Simulation summary

formula; space group; system; method; remark; result
SnMoO4; No. 109; -; r2SCAN+U and HSE06; -; "electronic contribution to the dielectric constant 6.30; ε_ionic 11.2; refractive index 2.51; optical anisotropy Δn 0.160; normal-incidence reflectance below the band gap 0.185; electronic polarizability α_e 10.8 Å³ per formula unit"
potassium hexafluorouranate(IV); No. 189; at T = 300 K; r2SCAN+U; -; "median mean free path of heat carriers 8.7 nm; median group velocity of heat-carrying phonons 2.3 km s⁻¹; median phonon scattering time for heat-carrying modes 3.6 ps"
amorphous Hf57Al36Zr7 oxide; -; -; r2SCAN with HSE06's shift; a learned potential made the glass; "theoretical Tauc gap 5.468 eV; index of refraction (n) for 633 nm light 1.971"
CaIn2Te4; No. 87; -; DFT (r2SCAN); -; lowest zone-centre optic mode frequency (negative when imaginary) -37.21 cm⁻¹
BaAu4Sb2; No. 166; -; PET-MAD-S 1.6 (machine-learned potential); -; lowest zone-centre optic mode frequency (negative when imaginary) -31.23 cm⁻¹
CsTmSiS4; No. 19; -; r2SCAN+rVV10 and r2SCAN; -; "conduction-band Fröhlich electron–phonon coupling constant 4.19; e⁻ polaron binding energy 108 meV; hole Fröhlich parameter α_h 4.51; stabilisation energy of the hole polaron 117 meV; average LO phonon energy 25 meV"
MgAm2VO6; C2/m; -; r2SCAN+U; -; "depth of the other spin channel's band edge below the valence band maximum 2.01 eV; energy separation between the spin-up and spin-down conduction band minima 1.50 eV"
P6_3/mmc C (0001)/R-3m BaNiF6 (11-20) junction; -; -; r2SCAN+rVV10; this method failed a lab check: work of separation; ideal work of separation 0.375 J m-2
NbMoCo; No. 8; Cm ordering; DFT (r2SCAN); doubtful: it includes the strain energy of another functional's geometry; enthalpy of formation 0.22 eV/atom
wallisite (TlPbCuAs2S5); -; -; DFT (r2SCAN); -; "average QTAIM atomic volume of Tl 31.6 Å³; average QTAIM atomic volume of Pb 24.3 Å³; average QTAIM atomic volume of Cu 14.9 Å³; average QTAIM atomic volume of As 19.4 Å³; average QTAIM atomic volume of S 26.4 Å³"
Sr2NiGe; No. 160; -; hybrid DFT (HSE06); -; "density of electronic states g(E) within roughly 0.2 eV on either side of the Fermi level 0.594 states/eV per atom; ⟨v_F⟩ 3.616 10⁵ m/s"
P4/mmm Sr2Nb5O9 (001)/Pbcn AlTaO4 (010) junction; -; -; r2SCAN+rVV10; -; "minimum atom–atom distance between film and substrate 1.81 Å; potential step due to the interface dipole -1.14 eV"
Sc4InSe6; No. 63; -; DFT (r2SCAN); -; "shear elastic modulus 31 GPa; Young's modulus 77 GPa"
cubic Na3SbSe4; I-43m; -; HSEsol; -; theoretical energy gap 1.99 eV
ZnInCrSe4; No. 74; -; DFT (r2SCAN); -; specific heat at constant volume at 298 K 0.302 J/(g K)
Sr2ZnHfS5; No. 36; -; HSE06 + spin-orbit coupling; -; "intrinsic a-axis thermopower at 900 K -803 μV/K; Seebeck coefficient along b at zero doping and T = 900 K 826 μV/K"
Y2CoNi3Ge4; No. 115; -; DFT (r2SCAN); -; volume 15.8 Å³ per atom
SrGa2Si2O8; No. 15; promethium-for-strontium substitution, growth conditions giving the lowest defect formation energy; r2SCAN with HSE06 band edges; -; defect formation energy E^f for a mid-gap Fermi level -0.25 eV
BaAg2Ta2O7; No. 139; -; DFT (r2SCAN); -; "highest phonon frequency ω_max 874 cm⁻¹; average phonon frequency ⟨ω⟩ 285 cm⁻¹; Θ_D from the first moment of the phonon DOS 547 K; widest gap in the phonon density of states 10 cm⁻¹; ZPE 53.0 meV atom⁻¹; specific heat at constant volume at 298 K 0.299 J/(g K)"
Nb2O2(Se2O5)(SeO3)2; No. 7; -; DFT (r2SCAN); -; "Pugh's ductility index (B/G) 1.54; longitudinal sound velocity 3.99 km s⁻¹; transverse sound velocity 2.35 km s⁻¹; average speed of sound 2.61 km s⁻¹; θ_Debye 318 K; lower limit of lattice thermal conductivity 0.81 W/m-K"
V3AlB4; No. 47; -; DFT (r2SCAN); -; "interband imaginary permittivity ε″ at 3 eV 16; interband imaginary permittivity ε″ at 5 eV 10"
NbPt; No. 10; -; SCAN+rVV10; -; enthalpy of formation -0.89 eV/atom
V12GaSi3; No. 47; -; DFT (r2SCAN); metallic, and in good metals electrons carry most of the heat; "Pugh's ductility index (B/G) 2.48; longitudinal sound velocity 7.06 km s⁻¹; transverse sound velocity 3.62 km s⁻¹; average speed of sound 4.05 km s⁻¹; θ_Debye 514 K; lower limit of lattice thermal conductivity 1.4 W/m-K"
Tl2BeSnF6; No. 1; -; r2SCAN shifted to the HSE06 gap; -; "photon energy hν at the 1 per micron onset of direct absorption 4.16 eV; theoretical onset–gap separation (E_onset − E_gap) 0.04 eV; photon energy hν at the 10 per micron onset of direct absorption 4.71 eV; direct optical absorption coefficient α at λ = 589 nm 0.00 per μm; ideal solar cell efficiency for a 0.5 μm thick absorber with direct absorption only 0.0 %"
TiMoPt2; No. 11; -; DFT (r2SCAN); -; "mass per unit volume 14.48 g/cm^3; E_hull (compound itself excluded from the hull) 50 meV atom⁻¹; cohesion energy 6.11 eV/atom; DOS(E_F) 0.40 per eV per atom"
Ni7In3; C2/m; (100) surface, 6.5 Å film; PBEsol+DMFT; -; "largest long-lived d-shell local moment in the paramagnetic state 0.385 μ_B; largest instantaneous d-shell magnetic moment 1.003 μ_B; quasiparticle mass renormalization 2.100"
Ti4Pt4In2BiSb; I-4; +4.5% uniaxial strain along [110], other dimensions held; DFT (r2SCAN); -; lowest zone-centre optic mode frequency (negative when imaginary) 65.57 cm⁻¹
K2NaInBr4; No. 10; -; r2SCAN+rVV10; -; energy spacing of the two uppermost valence bands 1.70 eV
CaRu2O6; No. 162; -; PBEsol+U; -; highest LO frequency of the IR-active modes 670 cm⁻¹
P6/mmm TaB2 (10-12)/P-1 In4Sn3O12 (01-1) junction; -; -; r2SCAN+rVV10; this method failed a lab check: work of separation; ideal work of separation 2.67 J m-2
YAgSb2; No. 129; -; DFT (r2SCAN); -; "Y 4d contribution to N(E_F) in states per eV per Y atom 0.21; Ag 4d contribution to N(E_F) in states per eV per Ag atom 0.055; Sb 5s contribution to N(E_F) in states per eV per Sb atom 0.026; Sb 5p contribution to N(E_F) in states per eV per Sb atom 0.35"
SiC; Cmmm; at 2 GPa; r2SCAN+D3(BJ); -; "maximum first-shell C–neighbour separation r_max 1.368 Å; ΔV/V -1.807 %"